DFT-LDA predicts that HgZr<sub>3</sub> (space group Pm-3n, No. 223) has a cell volume V of 163.1 Å³ and a number of formula units Z of 2.
GGA-PBEsol gives Au<sub>2</sub>K<sub>2</sub>Te<sub>4</sub>Th (space group C2/m, No. 12) a cell volume V of 584.2 Å³ and a number of formula units Z of 2.
GGA-PBEsol gives Li3Pd2Be13 (space group P-6m2) a cell volume V (18 atoms) of 170.3 Å³.
r²SCAN+U gives CuMn2F6 (space group P-1) a cell volume V of 224.1 Å³ and a number of formula units Z of 2.
PBEsol0 predicts that Al<sub>5</sub>InSb<sub>6</sub> (space group P31m, No. 157) has a cell volume V of 352.8 Å³ and a number of formula units Z of 1.
HSE predicts that GePb<sub>2</sub>Se<sub>8</sub>Si (space group C2/m, No. 12) has a cell volume V of 614.6 Å³ and a number of formula units Z of 2.
DFT-LDA gives Al<sub>2</sub>GaInP<sub>4</sub> (space group P-42m, No. 111) a cell volume V (8 atoms) of 169.0 Å³ and a volume per atom of 21.12 Å³.
r²SCAN+rVV10 predicts that Ba<sub>5</sub>Cs<sub>2</sub>S<sub>2</sub> (space group P-3m1, No. 164) has a cell volume V of 503.6 Å³ and a number of formula units Z of 1.
PET-OMat-S (machine-learned potential) predicts that cubic CaCl<sub>3</sub>Cs has a cell volume V of 163.5 Å³, a number of atoms in the cell of 5 and a volume per atom of 32.70 Å³.
MACE-MPA-0 (machine-learned potential) predicts that GeHfO<sub>4</sub> (space group P-42<sub>1</sub>m, No. 113) has a cell volume V of 133.5 Å³, a number of formula units Z of 2 and a volume per atom of 11.12 Å³.
DFT-LDA predicts that Pb<sub>3</sub>S<sub>2</sub>Se<sub>2</sub>Sn (space group Cmmm, No. 65) has a cell volume V of 410.8 Å³ and a number of atoms in the cell of 16.
GGA-PBEsol predicts that Hg<sub>8</sub>Mg<sub>2</sub>S<sub>2</sub>SeTe<sub>7</sub> (space group Pm, No. 6) has a cell volume V (20 atoms) of 635.0 Å³.
r²SCAN gives AlCa<sub>3</sub>Sb<sub>3</sub> (space group Pnma, No. 62) a cell volume V (28 atoms) of 831.9 Å³ and a volume per atom of 29.71 Å³.
PBE+U gives AgCl<sub>6</sub>GdRb<sub>2</sub> (space group Fm-3m, No. 225) a cell volume V of 1266 Å³ and a number of formula units Z of 4.
DFT-LDA gives K2LiScBr6 (space group P4/mcc) a cell volume V (Z = 2) of 538.5 Å³.
PET-MAD-S 1.6 (machine-learned potential) predicts that HgPb<sub>2</sub>Se<sub>3</sub>SnTe (space group Pm, No. 6) has a cell volume V of 234.2 Å³ and a number of formula units Z of 1.
SevenNet-0 (machine-learned potential) predicts that CaFe<sub>2</sub>O<sub>4</sub>Sr (space group I4/mmm, No. 139) has a cell volume V of 219.4 Å³ and a number of atoms in the cell of 16.
GFN1-xTB (tight binding) gives As<sub>4</sub>Ga<sub>3</sub>In (space group P3m1, No. 156) a cell volume V of 391.0 Å³ and a number of atoms in the cell of 16.
GGA-PBEsol predicts that Be<sub>3</sub>S<sub>2</sub>Se<sub>3</sub>TeZn<sub>3</sub> (space group P31m, No. 157) has a cell volume V (Z = 1) of 232.6 Å³ and a volume per atom of 19.39 Å³.
SevenNet-l3i5 (machine-learned potential) predicts that Cu<sub>6</sub>LuS<sub>8</sub> (space group Fm-3m, No. 225) has a cell volume V (60 atoms) of 1360 Å³ and a volume per atom of 22.66 Å³.
GGA-PBE gives Sb (space group Fm-3m, No. 225) a cell volume V (4 atoms) of 109.0 Å³.
r²SCAN predicts that Fe<sub>5</sub>GeV<sub>4</sub> (space group P4/mmm, No. 123) (remark: doubtful) has a cell volume V of 125.7 Å³, a number of formula units Z of 1 and a volume per atom of 12.57 Å³.
MACE-MPA-0 (machine-learned potential) gives Nd<sub>2</sub>O<sub>3</sub> (space group P-3m1, No. 164) a cell volume V (5 atoms) of 78.14 Å³ and a volume per atom of 15.63 Å³.
r²SCAN predicts that BaCuGa (space group P-6m2) has a cell volume V of 80.43 Å³ and a number of formula units Z of 1.
PET-OMat-S (machine-learned potential) predicts that Mg2CoZn2Cu (space group C2/m) has a cell volume V (Z = 2) of 178.9 Å³.
r²SCAN gives MgPbS<sub>2</sub>Se<sub>2</sub>Zn<sub>2</sub> (space group Cm, No. 8) a cell volume V (Z = 2) of 371.6 Å³.
r²SCAN predicts that AlAuCs<sub>2</sub>I<sub>6</sub> (space group P4/mmm, No. 123) has a cell volume V of 397.7 Å³ and a number of atoms in the cell of 10.
r²SCAN predicts that K2Se2 (space group P-62m) has a cell volume V (12 atoms) of 417.4 Å³ and a volume per atom of 34.78 Å³.
GGA-PBEsol gives AgIn<sub>8</sub> (space group I4/mmm, No. 139) a cell volume V (Z = 2) of 436.1 Å³.
r²SCAN gives InAl2GaPSb3 (space group Cm) a cell volume V of 450.7 Å³, a number of atoms in the cell of 16 and a volume per atom of 28.17 Å³.
PET-MAD-S 1.6 (machine-learned potential) gives C<sub>3</sub>Ti<sub>4</sub> (space group R-3m, No. 166) a cell volume V (hexagonal axes, Z = 3) of 266.5 Å³.
GGA-PBEsol gives AlV<sub>2</sub> (space group Cmcm, No. 63) a cell volume V (12 atoms) of 163.3 Å³ and a volume per atom of 13.61 Å³.